Within r²SCAN, Cr2CoRu [#47] is found to have a colour CIELAB (L*) of 82, a colour CIELAB (a*) of 0.00, a colour CIELAB (b*) of 0.00 and a colour CIELAB (C*) of 0.00.
PtAu2Zn8 [C2/m] was studied in r²SCAN, where its colour CIELAB (L*) equals 87, its colour CIELAB (a*) equals 3, its colour CIELAB (b*) equals 11 and its colour CIELAB (C*) equals 11.
Sr2RhPd3Ge4 [#115] was studied in r²SCAN, where its colour CIELAB (L*) equals 82, its colour CIELAB (a*) equals 0.00, its colour CIELAB (b*) equals 12 and its colour CIELAB (C*) equals 12.
Within r²SCAN, LaPd2Au2Zn [#65] is found to have a colour CIELAB (L*) of 78, a colour CIELAB (a*) of 0.00, a colour CIELAB (b*) of 3 and a colour CIELAB (C*) of 3.